When an O monovacancy (V<sub>O</sub>) in orthorhombic ZnTa<sub>2</sub>O<sub>6</sub> (Wyckoff 8d, x = 0.22, y = 0.46, z = 0.57) is calculated with r2SCAN with HSE06 band edges (remark: further charges may be stable), the charge-state transition level (0/2+) referenced to the VBM is 3.54 eV and the charge-state transition level (0/2+) under the CBM is 1.11 eV.

We ran hybrid DFT (HSE06) on the La-C pair (La<sub>Al</sub>–C<sub>Al</sub>) in sapphire (Al<sub>2</sub>O<sub>3</sub>) and found that its charge-state transition level (2−/−) referenced to the VBM is 5.81 eV and its charge-state transition level (2−/−) under the CBM is 2.30 eV.